First-principles data

Ca2Mg17 [R-3m] / r2SCAN / Drude plasma energy ħΩ_p: 4.27 eV / Fermi velocity vF (rms): 6.21 ×10⁵ m/s / interconnect figure of merit ρλ: 17.6 ×10⁻¹⁶ Ω m² / minimum unscreened plasma frequency: 4.17 eV / maximum plasma frequency: 4.48 eV / ρ × λ (best axis): 16.1 ×10⁻¹⁶ Ω m²
HfZrTiNi2Pd2As4 [Pm] / r2SCAN / Drude plasma energy ħΩ_p: 0.95 eV / Fermi velocity vF (rms): 1.95 ×10⁵ m/s / interconnect figure of merit ρλ: 117 ×10⁻¹⁶ Ω m² / minimum unscreened plasma frequency: 0.72 eV / maximum plasma frequency: 1.09 eV / ρ × λ (best axis): 92.7 ×10⁻¹⁶ Ω m²
Ba2MgZn4Sn3 [P-4m2] / r2SCAN / Drude plasma energy ħΩ_p: 3.39 eV / Fermi velocity vF (rms): 6.08 ×10⁵ m/s / interconnect figure of merit ρλ: 28.2 ×10⁻¹⁶ Ω m² / minimum unscreened plasma frequency: 2.04 eV / maximum plasma frequency: 3.89 eV / ρ × λ (best axis): 21.8 ×10⁻¹⁶ Ω m²
orthorhombic Th₂Cd₃Sn₃ [No. 47] / r2SCAN / Drude plasma energy ħΩ_p: 4.97 eV / Fermi velocity vF (rms): 6.85 ×10⁵ m/s / interconnect figure of merit ρλ: 14.8 ×10⁻¹⁶ Ω m² / minimum unscreened plasma frequency: 4.73 eV / maximum plasma frequency: 5.23 eV / ρ × λ (best axis): 13.4 ×10⁻¹⁶ Ω m²